First-principles data

C<sub>2</sub>K<sub>3</sub>O<sub>6</sub> (space group Pnnm, no. 58) | r2SCAN meta-GGA | shear modulus of elasticity 8.3 GPa | Young's modulus (Y) 22.5 GPa | Poisson coefficient 0.36 | volumetric mass density 2.11 g/cc | inverse volume compressibility 26.3 GPa | universal elastic anisotropy index 2.0
TiMnRuSb (space group F-43m) | r2SCAN meta-GGA | longitudinal e<sub>max</sub> 0.24 C/m2 | largest longitudinal piezoelectric modulus d 1.1 pC/N | maximum shear piezoelectric charge constant 1.8 pC/N | abs(d<sub>h</sub>) 0.0 pC/N | max. longitudinal piezo voltage constant g 2.1 mV m/N | highest thickness coupling coefficient k_t² 0.0 %
CoCuTiZn (space group F-43m, no. 216) | r²SCAN with spin–orbit coupling | magnetocrystalline anisotropy constant -0.22 MJ/m³ | magnetocrystalline energy -0.072 meV per magnetic atom
Ba4AgMo5O20 (space group P-1) | r²SCAN+U (remark: the magnetic order is undecided) | maximum magnetic moment on an individual atom 0.45 μ_B | J<sub>s</sub> 0.02 T | E(lowest non-FM order) − E(FM) 0.0 meV per magnetic atom
AsLuPd (space group P-62m, no. 189) | r2SCAN meta-GGA | optical reflectivity R at 450 nm 44 % | optical reflectivity R at 550 nm 43 % | optical reflectivity R at 633 nm 48 % | optical reflectivity R at 650 nm 48 %
CaCrO4 (space group I41/amd), (110) surface, ending in 2 O over CaCr | r2SCAN meta-GGA | position of filled surface states above the valence band edge 0.20 eV | scalar surface stress ½ Tr f (positive if tensile) 1.0 N/m
alpha-alumina (space group R-3c, no. 167), Na substituting for Al | DD-RSH-CAM (remark: further charges may be stable) | (0/1-) thermodynamic transition level below the conduction band edge 8.05 eV | (1-/2-) thermodynamic transition level above the valence band edge 3.01 eV | (1-/2-) thermodynamic transition level below the conduction band edge 7.04 eV
IrMn<sub>3</sub>RhSe<sub>8</sub> (space group Cm, no. 8) | vdW-DF (remark: not the ground state) | mean density of states in a window of roughly ±0.4 eV centred on E<sub>F</sub> 0.357 states/eV per atom | spin polarization near E<sub>F</sub> 8.46 % | max. atomic spin moment m<sub>s</sub> 4.187 μ_B